Simulation summary

Crystal, Space group, Theory, Result
cadmium phosphinate (Cd(H2PO2)2), C2/c, r2SCAN+D4, "lowest optical vibration at Γ 56 cm⁻¹; highest vibration at Γ, with the longitudinal shift 2452 cm⁻¹; static permittivity across the layers 4.08"
gadolinium(III) oxide (Gd2O3), C2/m, DFT-r2SCAN, lowest optical vibration at Γ 51 cm⁻¹